First-principles data

Calculations on Cu1 Ga1 Mo2 (No. 47) with optPBE-vdW yield a cell volume (4 atoms) of 59.08 Å³.

With CHGNet 0.3.0 (machine-learned potential), we obtain for VSnO4 (Pmc21) a cell volume of 151.0 Å³ and a number of formula units Z of 2.

With SevenNet-l3i5 (machine-learned potential), we obtain for SnGeSi (P3m1) a cell volume of 156.0 Å³, a number of atoms in the cell of 6 and a volume per atom of 26.00 Å³.

With r²SCAN+U, we obtain for tenorite (CuO) a cell volume of 85.84 Å³ and a number of formula units Z of 4.

Calculations on As1 O8 Sc2 V1 (No. 119) with DFT-PBEsol yield a cell volume of 279.1 Å³ and a number of atoms in the cell of 24.

Calculations on Na6CdI8 (Fm-3m) with r²SCAN+D3(BJ) yield a cell volume (Z = 4) of 2048 Å³.

With rev-vdW-DF2, we obtain for Tl2O (P-4m2) a cell volume (12 atoms) of 300.7 Å³.

With PET-OMat-S (machine-learned potential), we obtain for Au1 F4 Na1 (No. 140) a cell volume of 355.1 Å³ and a number of atoms in the cell of 24.

With PET-OMat-S+D3(BJ) (machine-learned potential), we obtain for CdI2-type HfS2 a cell volume of 64.49 Å³, a number of atoms in the cell of 3 and a volume per atom of 21.50 Å³.

Calculations on Ga1 Nb1 O6 Sr2 (No. 225) with DFT-PBE yield a cell volume (Z = 4) of 506.8 Å³.

With DFT-PBEsol, we obtain for As1 In2 Sb1 (No. 156) a cell volume of 125.5 Å³ and a number of formula units Z of 1.

Calculations on Br6 K2 Mo1 (No. 87) with r²SCAN+U yield a cell volume (18 atoms) of 574.9 Å³ and a volume per atom of 31.94 Å³.

Calculations on Ag1 Ga1 Pt2 (No. 123) with DFT-PBEsol yield a cell volume (Z = 1) of 60.33 Å³.

Calculations on Mo1 Ru1 (No. 187) with rev-vdW-DF2 yield a cell volume of 29.44 Å³ and a number of formula units Z of 1.

With r²SCAN+D3(BJ), we obtain for Cl3 Y1 (No. 59) a cell volume of 216.5 Å³ and a number of atoms in the cell of 8.

With r²SCAN+D4, we obtain for HfGeSe3 (R3m) a cell volume (hexagonal axes, Z = 3) of 383.9 Å³ and a volume per atom of 25.59 Å³.

With PET-OMat-S (machine-learned potential), we obtain for cubic perovskite LiTaO3 a cell volume of 62.10 Å³ and a number of formula units Z of 1.

Calculations on Au5 H15 K2 Na3 (No. 12) with DFT-r2SCAN yield a cell volume of 1261 Å³, a number of atoms in the cell of 100 and a volume per atom of 12.61 Å³.

With DFT (LDA), we obtain for Ba1 Ir2 Sb2 (No. 139) a cell volume of 236.4 Å³, a number of atoms in the cell of 10 and a volume per atom of 23.64 Å³.

With DFT-r2SCAN, we obtain for Fe1 Ni2 Pd1 (No. 123) a cell volume of 48.43 Å³ and a number of atoms in the cell of 4.

Calculations on Nb1 Ru4 Ta3 (No. 139) with DFT-r2SCAN yield a cell volume of 252.5 Å³ and a number of formula units Z of 2.

Calculations on H6 Li2 Pt1 (No. 225) with DFT-r2SCAN yield a cell volume of 299.5 Å³ and a number of atoms in the cell of 36.

With r²SCAN+rVV10, we obtain for Hf1 S1 Te1 (No. 156) a cell volume of 79.65 Å³, a number of atoms in the cell of 3 and a volume per atom of 26.55 Å³.

Calculations on B3 Mo1 (No. 12) with DFT-PBEsol yield a cell volume of 134.3 Å³, a number of atoms in the cell of 16 and a volume per atom of 8.394 Å³.

Calculations on Cu1 Ni2 O3 (No. 5) with r²SCAN+U yield a cell volume of 224.6 Å³ and a number of formula units Z of 4.

With DFT-PBEsol, we obtain for Li2Ag2TiS4 (I-42m) a cell volume (18 atoms) of 364.2 Å³ and a volume per atom of 20.23 Å³.

Calculations on oxyapatite (Ca10O(PO4)6) with DFT-r2SCAN yield a cell volume (41 atoms) of 530.5 Å³ and a volume per atom of 12.94 Å³.

With DFT-r2SCAN, we obtain for Ca1 Cu2 Ga2 (No. 129) a cell volume (10 atoms) of 174.1 Å³.

Calculations on Cu2 Pt5 W2 (No. 139) with DFT-r2SCAN yield a cell volume (18 atoms) of 260.6 Å³.

With PET-OMAD-S (machine-learned potential), we obtain for S3 W1 (No. 204) a cell volume (Z = 8) of 593.4 Å³.

With vdW-DF3-opt2, we obtain for kagome Fe3Sn2 a cell volume (hexagonal axes) of 474.3 Å³ and a number of atoms in the cell of 30.

Calculations on Sb7PS12 (Pm) with SevenNet-0+D3(BJ) (machine-learned potential) yield a cell volume (Z = 1) of 455.1 Å³ and a volume per atom of 22.76 Å³.